First-principles data

When La₁₆O₁₆OsS₈Se₃(100) surface [Cm, no. 8] is calculated with r²SCAN, the surface energy per unit area is 0.7 J/m^2.